DFT results

Q: What does r²SCAN + spin-orbit coupling give for Cu3GaAl2Se6 [C2] (remark: The undoped crystal's own electrons and holes change the coefficient by 10 μV/K or more up to 10¹⁸ per cm³ at 900 K, and the second set's often at heavier doping and lower temperature too. Those values hang on the gap, and on giving electrons and holes the same relaxation time. r2SCAN usually makes a gap too narrow. HSE06 gives these bands a gap of 1.87 eV)?
A: The intrinsic S at 600 K is -701 μV/K and the intrinsic S at 900 K is -480 μV/K.

Task: estimate the HSE06 result for Ca3Ge2As4 [P21/c].
Answer: intrinsic S at 600 K -90 μV/K and intrinsic S at 900 K -150 μV/K

Task: estimate the HSE06 + spin-orbit coupling result for hexagonal tungsten disilicide [No. 180].
Answer: intrinsic S at room temperature -52 μV/K, intrinsic S at 600 K -31 μV/K and intrinsic S at 900 K -2 μV/K

Task: estimate the r²SCAN + spin-orbit coupling result for PbCdO3 [Pnma] (remark: The undoped crystal's own electrons and holes change the coefficient by 10 μV/K or more up to 10¹⁹ per cm³ at 300 K, up to 10²⁰ at 600 K and up to 10²¹ at 900 K, and the second set's often at heavier doping and lower temperature too. Those values, of which some even have their sign reversed, hang on the gap, and on giving electrons and holes the same relaxation time. r2SCAN usually makes a gap too narrow).
Answer: c-axis Seebeck coefficient αc (undoped, T = 300 K) -228 μV/K, c-axis Seebeck coefficient αc (undoped, T = 600 K) -126 μV/K and c-axis Seebeck coefficient αc (undoped, T = 900 K) -106 μV/K